DFT results

Formula	Symmetry	System	Functional	Remark	Total spin magnetic moment of the cell [Bohr magnetons]
BaSi$_2$	Pnma, orthorhombic	$\mathrm{Mo_{Si}}$ defect (site 1 of 3), 1/16 substitution	PBEsol+SOC	doubtful	1.974